Simulation summary

Task: estimate the DFT (r2SCAN) result for cubic ScZr3C4 (space group #221).
Answer: net moment per formula unit 0.00 μB

Task: estimate the r2SCAN+rVV10 result for monoclinic RbSbO2 (space group #15).
Answer: net moment per formula unit 0.00 μB

Q: What does DFT-PBE give for ScFe4Si2 (space group Pnnm)?
A: The total magnetic moment is 0.00 μB per formula unit.

Task: estimate the r2SCAN+U result for Ra11VO13 (space group Pm).
Answer: net magnetic moment 0.00 μB per formula unit

Q: What does DFT (r2SCAN) give for ThCoC2 (space group Amm2)?
A: The M_tot per f.u. is 0.00 μ_B.

Q: What does DFT (r2SCAN) give for tetragonal CsBaCaH3S (space group #107)?
A: The total magnetic moment per formula unit is 0.00 μB.

Task: estimate the DFT (r2SCAN) result for Nb3N2 (space group C2/c).
Answer: magnetic moment 0.00 μB/formula unit

Q: What does DFT (r2SCAN) give for monoclinic BeHfF6 (space group #15)?
A: The M_tot per f.u. is 0.00 μ_B.

Q: What does hybrid DFT (HSE06) give for PrRhNiSnSb (space group P4/nmm) (remark: another spin order may be lower)?
A: The total magnetic moment per formula unit is 2.31 μB.

Task: estimate the AM05 result for MgFeO2 (space group I41/amd) (remark: other calculations of this phase find no net moment).
Answer: total spin moment 3.98 μB/formula unit

Task: estimate the r2SCAN+U+rVV10 result for NaHgCrCl6 (space group P-31c).
Answer: total magnetic moment per formula unit 0.00 μB

Task: estimate the DFT (r2SCAN) result for trigonal Sm2O2S (space group #164) (remark: other calculations of this phase find no net moment).
Answer: total spin moment per formula unit 10.0 μB

Q: What does DFT (r2SCAN) give for Cu3Ga4AlO12 (space group Cm)?
A: The magnetic moment is 0.00 μB/formula unit.

Task: estimate the DFT-PBEsol result for hexagonal Sc3Ti3FeSb2 (space group #189) (remark: another spin order may be lower).
Answer: total magnetic moment per formula unit 2.16 μB

Q: What does DFT-PBE give for Rb2SnO2 (space group P212121)?
A: The magnetic moment per formula unit is 0.00 μB.

Task: estimate the DFT (r2SCAN) result for Tc2FeSn3 (space group Cmmm).
Answer: net magnetic moment 0.00 μB per formula unit

Q: What does DFT-PBEsol give for Tm3PbC (space group Pm-3m) (remark: other calculations of this phase find no net moment)?
A: The total spin moment is 4.74 μB/formula unit.

Q: What does DFT (r2SCAN) give for Sr3Ir4Zn2 (space group C2/m)?
A: The magnetic moment is 1.11 μB/formula unit.

Q: What does PBEsol+SOC give for tetragonal BaCo2Sb2 (space group #139)?
A: The total magnetic moment is 1.75 μB/formula unit.

Task: estimate the DFT (LDA) result for tetragonal FeTe (space group P4/nmm) (remark: other calculations of this phase find no net moment).
Answer: magnetic moment 1.38 μB per formula unit

Q: What does HISS give for NbCo6Ni5 (space group Cmmm) (remark: doubtful: the cell isn't fully relaxed; another spin order may be lower)?
A: The total magnetic moment per formula unit is 15.27 μB.

Q: What does r2SCAN+rVV10 give for hexagonal Cs2Ni3In5 (space group #191)?
A: The magnetic moment per formula unit is 0.00 μB.

Task: estimate the DFT (r2SCAN) result for orthorhombic Sr3Ge4 (space group #63).
Answer: net magnetic moment 0.00 μB/formula unit

Q: What does r2SCAN+U+rVV10 give for monoclinic MnRhO2(SeO3) (space group #7) (remark: the magnetic order is undecided)?
A: The magnetic moment is 1.50 μB/formula unit.